According to r2SCAN meta-GGA, YCo2Si2 [I4/mmm] has a resistivity ρ at 300 K of 12 micro-ohm cm.
According to r2SCAN meta-GGA, Ta2GeC [P6_3/mmc] has a resistivity ρ at 300 K of 18 micro-ohm cm.
According to r2SCAN meta-GGA, HfCuGe [I4/mmm] has a resistivity ρ at 300 K of 12 micro-ohm cm.
At the r2SCAN meta-GGA level, ZrTiAg2Cu2In2 [P-4m2] shows a resistivity ρ at 300 K of 25 micro-ohm cm.